crystal, space group, system, method, remark, result
Au2 Pt1 Sn8, #12, -, DFT (r2SCAN), -, ΔHf -0.11 eV atom⁻¹
LiMgPdSn-type VFeCoAl, -, -, DFT (r2SCAN), -, modulus of rigidity 124 GPa; elastic modulus (E) 304 GPa
Cu4 Pt7(010), #2, thickness t = 9.2 Å, r2SCAN+SOC, -, DOS within ~0.2 eV of EF 0.934 states/eV per atom
Ba2Ag2Zn, C2/m, -, DFT (r2SCAN), -, DOS at the Fermi level 0.62 per eV per atom
Ag4 Ge1 Te4, #14, -, "MPB, on r2SCAN with the gap of HSE06", the shortest wavelength that was tried, short-wavelength limit of anomalous group-velocity dispersion in a waveguide 1688 nm
Al2 Hf6 Pt1, #189, uniaxial strain ε = -0.8% along [1-100], SevenNet-l3i5 (machine-learned potential), -, volume per atom 20.3 Å³ per atom
S1 Si2 Te3 Y6, #12, -, r2SCAN+rVV10, -, mean interband ε″ (800–2500 nm) 4.8
2H-WS2, P63/mmc, Cl on S's site next to Mo on W's site, hybrid DFT (HSE06), shallow levels aren't counted, highest stable charge state 1 e; most negative thermodynamically stable charge state 0 e
Cu3 Ge1 La4, #25, -, DFT (r2SCAN), -, average volume of lanthanum atoms by Bader partitioning 26.7 Å³; average volume of copper atoms by Bader partitioning 23.5 Å³; average volume of germanium atoms by Bader partitioning 28.3 Å³
elpasolite K2LiScF6, -, -, DFT (r2SCAN), -, ΔHf -3.61 eV atom⁻¹
Ir1 Mg1 Tl1 Zr1, #216, -, DFT (PBEsol), -, minimum optical phonon frequency ω_min at the Γ point (imaginary modes negative) 117.7 cm^-1; optical birefringence (extraordinary minus ordinary) 0.000
chromatite (CaCrO4), -, v_Cr center, r2SCAN with HSE06 band edges, -, ε(2+/+) − Ev 0.63 eV; Ec − ε(2+/+) 3.06 eV; ε(+/0) − Ev 2.87 eV; Ec − ε(+/0) 0.83 eV